DFT results

Calculations on amorphous Se-Ga-As (30 at.% Ga and 21 at.% As, balance Se) with r2SCAN with HSE06's shift (remark: a learned potential made the glass) yield a refractive index n at λ = 1550 nm of 2.741. Calculations on amorphous Te-Se-Ge-Si (19 at.% Se, 14 at.% Ge and 6 at.% Si, balance Te) with r2SCAN with HSE06's shift (remark: a learned potential made the glass) yield a refractive index n at λ = 1550 nm of 3.954. Calculations on amorphous Ge-Te-Si (33 at.% Te and 31 at.% Si, balance Ge) with r2SCAN with HSE06's shift (remark: a learned potential made the glass) yield a refractive index n at λ = 1550 nm of 4.221. Calculations on amorphous Te-As-Se (33 at.% As and 28 at.% Se, balance Te) with r2SCAN with HSE06's shift (remark: a learned potential made the glass) yield a refractive index n at λ = 1550 nm of 3.834. With r2SCAN with HSE06's shift, we obtain for amorphous Ge-Te-Sb-S (30 at.% Te, 26 at.% Sb and 11 at.% S, balance Ge) (remark: a learned potential made the glass) a refractive index n at λ = 1550 nm of 4.971. With r2SCAN with HSE06's shift, we obtain for amorphous As-Se-Sb (38 at.% Se and 19 at.% Sb, balance As) (remark: a learned potential made the glass) a refractive index n at λ = 1550 nm of 3.442. Calculations on amorphous S-Si (33 at.% Si, balance S) with r2SCAN with HSE06's shift (remark: a learned potential made the glass) yield a refractive index n at λ = 1550 nm of 1.840. With r2SCAN with HSE06's shift, we obtain for amorphous Sb31As5Te64 (remark: a learned potential made the glass) a refractive index n at λ = 1550 nm of 5.230. Calculations on amorphous Ge-Te-As (38 at.% Te and 15 at.% As, balance Ge) with r2SCAN with HSE06's shift (remark: a learned potential made the glass) yield a refractive index n at λ = 1550 nm of 4.766. Calculations on amorphous Sn7Te62S31 with r2SCAN with HSE06's shift (remark: a learned potential made the glass) yield a refractive index n at λ = 1550 nm of 4.232. Calculations on amorphous Ge-Se-In (31 at.% Se and 20 at.% In, balance Ge) with r2SCAN with HSE06's shift (remark: a learned potential made the glass) yield a refractive index n at λ = 1550 nm of 4.365. With r2SCAN with HSE06's shift, we obtain for amorphous Se-Si-Ge (34 at.% Si and 8 at.% Ge, balance Se) (remark: a learned potential made the glass) a refractive index n at λ = 1550 nm of 2.377. With r2SCAN with HSE06's shift, we obtain for amorphous Te-Si-Ge (38 at.% Si and 22 at.% Ge, balance Te) (remark: a learned potential made the glass) a refractive index n at λ = 1550 nm of 4.016. Calculations on amorphous Se-Ge-As (37 at.% Ge and 23 at.% As, balance Se) with r2SCAN with HSE06's shift (remark: a learned potential made the glass) yield a refractive index n at λ = 1550 nm of 3.433.